Q: What does r2SCAN+rVV10 give for orthorhombic Bi2AlLiCs2 in Ibam?
A: The formation energy is -0.55 eV/atom.

Q: What does MACE-MPA-0 (machine-learned potential) give for tetragonal NbCoMnSi2 in I-4m2 (remark: not the ground state)?
A: The formation energy is -0.46 eV/atom.

Q: What does PBEsol give for ScCo3C in Pm-3m?
A: The formation energy is -0.37 eV/atom.

Q: What does r2SCAN give for tetragonal AuCsC2 in P4/mmm?
A: The formation energy is 0.12 eV/atom.

Task: estimate the HSE06 result for Pd2Tl3 in P-3m1.
Answer: formation energy -0.29 eV/atom

Q: What does LDA give for orthorhombic ZnRh2Pt in Cmmm (remark: doubtful: it includes the strain energy of another functional's geometry)?
A: The formation energy is -0.21 eV/atom.

Q: What does r2SCAN+rVV10 give for orthorhombic AlBa3HO4 in Pnma?
A: The formation energy is -2.77 eV/atom.

Q: What does WC give for hexagonal V3W2C5 in P-6m2 (remark: doubtful: it includes the strain energy of another functional's geometry)?
A: The formation energy is -0.22 eV/atom.

Q: What does r2SCAN+rVV10 give for tetragonal Ga2MgTe4 in P-42m?
A: The formation energy is -0.55 eV/atom.

Task: estimate the r2SCAN+rVV10 result for monoclinic WZr2Se7 in P21/m.
Answer: formation energy -1.09 eV/atom

Task: estimate the r2SCAN+rVV10 result for Y2Se in P-3m1.
Answer: formation energy -1.36 eV/atom

Task: estimate the MACE-MPA-0 (machine-learned potential) result for trigonal Mg2PbSe2Te in P3m1.
Answer: formation energy -0.87 eV/atom